DFT-r2SCAN run on Ca3Ir4Ge4 (I-43m) finished: cell volume V = 435.8 Å³, number of atoms in the cell = 22, volume per atom = 19.81 Å³
r2SCAN+D3(BJ) run on L12 Ag3Au (Pm-3m) finished: cell volume V = 67.76 Å³, number of formula units Z = 1
DFT-PBEsol run on stishovite (SiO2) (P42/mnm) finished: cell volume V (6 atoms) = 47.73 Å³
SOGGA run on FeNi3Al4 (P4/mmm) finished: cell volume V (8 atoms) = 92.78 Å³, volume per atom = 11.60 Å³
PET-OMat-S (machine-learned potential) run on SrBa2Te3 (P-3m1) finished: cell volume V (6 atoms) = 253.8 Å³
rev-vdW-DF2 run on diantimony tritelluride (P21/m) finished: cell volume V = 343.8 Å³, number of atoms in the cell = 10
DFT-r2SCAN run on arsenic dioxide (P42/mnm) finished: cell volume V = 65.23 Å³, number of atoms in the cell = 6, volume per atom = 10.87 Å³
PET-OMat-S (machine-learned potential) run on V8NiPd2Pt (C2/m) finished: cell volume V (24 atoms) = 327.4 Å³
DFT-PBEsol run on Ta4AuC2Sb (P-6m2) finished: cell volume V (Z = 1) = 119.9 Å³
DFT-r2SCAN run on Fe3Pt (Fm-3m) finished: cell volume V = 207.8 Å³, number of formula units Z = 4
DFT (LDA) run on Sc4AlN5 (R-3m) finished: cell volume V (hexagonal axes) = 311.0 Å³, number of formula units Z = 3
DFT-r2SCAN run on MoRh6Ge (P4/mmm) finished: cell volume V (Z = 1) = 111.9 Å³